DFT results

[DFT-PBE] NiAs-type CrSb (remark: other calculations of this phase find no net moment): magnetic moment per formula unit = 2.79 μB
[DFT-r2SCAN] Pd5Sr (P6/mmm, No. 191): total magnetic moment = 0.00 μB per formula unit